Simulation summary

compound  space group  system  method  remark  result
α-quartz SiO$_2$  P3$_2$21  Ga–Mg complex (Ga$_{Si}$–Mg$_{Si}$)  r2SCAN  the host may rearrange around Mg_Si(0)  pair binding energy (positive if bound) for (Ga$_{Si}$–Mg$_{Si}$)$^{0}$ from Ga$_{Si}^{0}$ + Mg$_{Si}^{0}$ 1.68 eV; pair binding energy (positive if bound) for (Ga$_{Si}$–Mg$_{Si}$)$^{1-}$ from Ga$_{Si}^{1-}$ + Mg$_{Si}^{0}$ 0.75 eV
HfZrO$_4$  Pc  oxygen–zirconium divacancy (V$_{O}$–V$_{Zr}$), ordered alloy  HSE06  v_O–v_Zr(-6) may not be converged; v_Zr can rearrange into a lower defect  pair binding energy (positive if bound) for (V$_{O}$–V$_{Zr}$)$^{6-}$ from V$_{O}^{2-}$ + V$_{Zr}^{4-}$ -0.49 eV
monoclinic HfO$_2$  P2$_1$/c  Al–Y complex (Al$_{Hf}$–Y$_{Hf}$)  PBE0  -  pair binding energy (positive if bound) for (Al$_{Hf}$–Y$_{Hf}$)$^{2-}$ from Al$_{Hf}^{1-}$ + Y$_{Hf}^{1-}$ 0.08 eV
wurtzite AlN  P6$_3$mc  C–O complex (C$_{N}$–O$_{N}$)  r2SCAN  -  pair binding energy (positive if bound) for (C$_{N}$–O$_{N}$)$^{2+}$ from C$_{N}^{1+}$ + O$_{N}^{1+}$ -0.40 eV; pair binding energy (positive if bound) for (C$_{N}$–O$_{N}$)$^{1+}$ from C$_{N}^{0}$ + O$_{N}^{1+}$ 0.09 eV; pair binding energy (positive if bound) for (C$_{N}$–O$_{N}$)$^{0}$ from C$_{N}^{1-}$ + O$_{N}^{1+}$ 0.63 eV; pair binding energy (positive if bound) for (C$_{N}$–O$_{N}$)$^{2-}$ from C$_{N}^{1-}$ + O$_{N}^{1-}$ -0.21 eV
monoclinic ZrO$_2$  P2$_1$/c  C–H complex (C$_{O}$–H$_{i}$)  r2SCAN  C_O–H_i(+7) may not be converged; C_O(+6) may not be converged  pair binding energy (positive if bound) for (C$_{O}$–H$_{i}$)$^{7+}$ from C$_{O}^{6+}$ + H$_{i}^{1+}$ -0.59 eV
cubic CdTe  -  Ag–vacancy complex (Ag$_{Cd}$–V$_{Cd}$)  HSE06  Ag_Cd–v_Cd can rearrange into a lower defect  pair binding energy (positive if bound) for (Ag$_{Cd}$–V$_{Cd}$)$^{0}$ from Ag$_{Cd}^{0}$ + V$_{Cd}^{0}$ 0.34 eV; pair binding energy (positive if bound) for (Ag$_{Cd}$–V$_{Cd}$)$^{1-}$ from Ag$_{Cd}^{1-}$ + V$_{Cd}^{0}$ 0.31 eV; pair binding energy (positive if bound) for (Ag$_{Cd}$–V$_{Cd}$)$^{2-}$ from Ag$_{Cd}^{1-}$ + V$_{Cd}^{1-}$ -0.03 eV
4H-SiC  -  C–F complex (C$_{i}$–F$_{i}$)  HSE06  the host may rearrange around C_i–F_i(+3)  pair binding energy (positive if bound) for E$_F$ at the VBM 1.74 eV
zinc-blende InP  F-43m  Cd on In's site next to Cd on In's site  HSE06  the host may rearrange around Cd_In–Cd_In(0)  pair binding energy (positive if bound) for neutral defects 0.05 eV
orthorhombic Si$_2$N$_2$O  Cmc2$_1$  C–N complex (C$_{N}$–N$_{O}$)  r2SCAN  -  pair binding energy (positive if bound) for (C$_{N}$–N$_{O}$)$^{2+}$ from C$_{N}^{1+}$ + N$_{O}^{1+}$ 0.21 eV; pair binding energy (positive if bound) for (C$_{N}$–N$_{O}$)$^{1+}$ from C$_{N}^{0}$ + N$_{O}^{1+}$ 0.42 eV; pair binding energy (positive if bound) for (C$_{N}$–N$_{O}$)$^{0}$ from C$_{N}^{0}$ + N$_{O}^{0}$ 0.05 eV; pair binding energy (positive if bound) for (C$_{N}$–N$_{O}$)$^{1-}$ from C$_{N}^{0}$ + N$_{O}^{1-}$ 0.11 eV; pair binding energy (positive if bound) for (C$_{N}$–N$_{O}$)$^{2-}$ from C$_{N}^{1-}$ + N$_{O}^{1-}$ -0.67 eV
monoclinic Ga$_2$O$_3$  -  Ca–vacancy complex (Ca$_{Ga}$–V$_{Ga}$)  PBE0  Ca_Ga–v_Ga can rearrange into a lower defect; v_Ga can rearrange into a lower defect  pair binding energy (positive if bound) for (Ca$_{Ga}$–V$_{Ga}$)$^{1-}$ from Ca$_{Ga}^{1-}$ + V$_{Ga}^{0}$ 1.29 eV
monoclinic InGaZnO$_4$  P2/m  Al–Al complex (Al$_{Ga}$–Al$_{Ga}$), ordered alloy  HSE06  -  pair binding energy (positive if bound) for E$_F$ at the VBM -0.01 eV; pair binding energy (positive if bound) for E$_F$ at midgap -0.01 eV; pair binding energy (positive if bound) for E$_F$ at the CBM -0.01 eV; pair binding energy (positive if bound) for neutral defects -0.01 eV
zinc-blende ZnSe  F-43m  Al on Zn's site next to In on Zn's site  HSE06  -  pair binding energy (positive if bound) for E$_F$ at the VBM -0.38 eV; pair binding energy (positive if bound) for E$_F$ at midgap -0.38 eV; pair binding energy (positive if bound) for E$_F$ at the CBM 0.07 eV; pair binding energy (positive if bound) for neutral defects 0.07 eV